DFT results

| formula | symmetry | case | functional | remark | result |
|---|---|---|---|---|---|
| Cs2TiTeO6 | Fm-3m | - | DFT (r2SCAN) | - | ΔHf -1.77 eV/atom |
| Sc4SbN3 | P6_3/mmc | - | DFT (r2SCAN) | - | mean atoms-in-molecules (AIM) charge on Sc 1.73 e; mean atoms-in-molecules (AIM) charge on Sb -1.07 e; mean atoms-in-molecules (AIM) charge on N -1.95 e |
| Ta2Nb3Mo | Cmmm | - | DFT (r2SCAN) | - | average Bader volume of Ta 18.6 Å3; average Bader volume of Nb 16.5 Å3; average Bader volume of Mo 18.8 Å3 |
| LaNiAgSn2 | P4/nmm | - | DFT (r2SCAN) | metallic, and in good metals electrons carry most of the heat | Pugh's ratio B/G 2.29; longitudinal acoustic velocity 4.15 km s⁻¹; shear wave velocity 2.18 km s⁻¹; Debye velocity 2.44 km s⁻¹; Debye characteristic temperature 259 K; κL,min 0.60 W m-1 K-1 |
| monoclinic HfO2 | P21/c | Ca on Hf's site next to interstitial H | hybrid DFT (HSE06) | the host may rearrange around Ca_Hf–H_i(+1) | transition level ε(+/−) measured from the VBM 0.90 eV; transition level ε(+/−) measured down from the CBM 4.79 eV |
| Ir3Mo on amorphous HfSiO4 | - | - | DFT (r2SCAN) | a learned potential made the glass | workfunction of the detached gate metal 4.675 eV; work of adhesion Wad for rigid separation 1.352 J m-2 |
| C10H8O2 | P-1 | - | r2SCAN+rVV10 shifted to the HSE06 gap | - | direct optical absorption onset E_onset at 1 μm⁻¹ 5.31 eV; calculated E_onset − Eg 0.42 eV; direct optical absorption onset E_onset at 10 μm⁻¹ 5.50 eV; α_dir(589 nm) 0.00 per μm; theoretical maximum power conversion efficiency of a 0.5 μm thick solar cell from direct absorption 0.0 % |
| Sn4AsSe7 | Cm | - | r2SCAN+rVV10 | - | mean atoms-in-molecules (AIM) charge on Sn 1.09 e; mean atoms-in-molecules (AIM) charge on As 0.58 e; mean atoms-in-molecules (AIM) charge on Se -0.71 e |